r2SCAN gives Ni3Sn-type lanthanum trialuminide (No. 194) a volume of the conventional unit cell (Z = 2) of 179.4 Å³.
r2SCAN+U+rVV10 gives Tl2ZnMnBr6 (I4) a conventional cell volume (20 atoms) of 568.0 Å³ and a volume per atom of 28.40 Å³.
PET-OMat-S (machine-learned potential) gives monoclinic trinickel tetraselenide a unit cell volume (14 atoms) of 234.8 Å³ and a volume per atom of 16.77 Å³.
r2SCAN+D4 gives C4N4S (Cm) a unit cell volume of 355.1 Å³, a number of atoms in the cell of 18 and a volume per atom of 19.73 Å³.
LDA gives bcc lithium a conventional cell volume (2 atoms) of 37.03 Å³.
MACE-MPA-0 (machine-learned potential) predicts that orthorhombic CaMg2AsP (No. 65) has a volume of the conventional unit cell of 456.4 Å³ and a number of formula units Z of 4.
r2SCAN gives BaAgAu2Ga (I-4m2) a unit cell volume of 238.6 Å³ and a number of atoms in the cell of 10.
LDA predicts that epsilon-iron monosilicide has a volume of the unit cell of 84.12 Å³ and a number of formula units Z of 4.
HSE06 predicts that trigonal RaGe4O9 (No. 150) has a unit cell volume of 572.9 Å³, a number of formula units Z of 3 and a volume per atom of 13.64 Å³.
PBEsol predicts that NiAs-type cobalt(II) sulfide has a unit cell volume of 47.58 Å³, a number of formula units Z of 2 and a volume per atom of 11.90 Å³.
r2SCAN gives trigonal TiNbAs2 (No. 164) a conventional cell volume (4 atoms) of 71.08 Å³ and a volume per atom of 17.77 Å³.
PBEsol gives GeNi3Si2 (P4mm) a cell volume V of 74.95 Å³ and a number of atoms in the cell of 6.
r2SCAN+U gives CrOsO4 (P2/c) a unit cell volume of 123.2 Å³, a number of atoms in the cell of 12 and a volume per atom of 10.27 Å³.
PET-OMat-S (machine-learned potential) gives monoclinic TaW4 (No. 12) a unit-cell volume of 165.0 Å³, a number of atoms in the cell of 10 and a volume per atom of 16.50 Å³.
PBEsol gives chalcopyrite copper gallium diselenide a cell volume of 347.4 Å³ and a number of atoms in the cell of 16.
r2SCAN predicts that TiTaMoIr (F-43m) has a unit-cell volume of 250.8 Å³ and a number of formula units Z of 4.
MACE-MPA-0 (machine-learned potential) gives tetragonal Y2NiGa (No. 123) a unit cell volume of 85.45 Å³ and a number of formula units Z of 1.
PBEsol gives CaYRhGa (Amm2) a cell volume of 179.9 Å³ and a number of formula units Z of 2.
r2SCAN+rVV10 predicts that rhombohedral Sc3Te4 (No. 160) has a unit cell volume (hexagonal axes, 21 atoms) of 603.3 Å³.
PBE predicts that trigonal Sn4Si3C (No. 156) has a cell volume (8 atoms) of 199.9 Å³.
PBEsol gives YScMn2O6 (P-3m1) a unit cell volume (10 atoms) of 116.0 Å³.
PET-MAD-S 1.6 (machine-learned potential) gives CdSe (Fm-3m) a cell volume V (Z = 4) of 183.4 Å³.
r2SCAN predicts that orthorhombic MgFeGaO4 (No. 74) has a unit-cell volume (28 atoms) of 296.0 Å³.
GAM predicts that orthorhombic InGa4P5 (No. 44) has a conventional cell volume of 438.2 Å³ and a number of formula units Z of 2.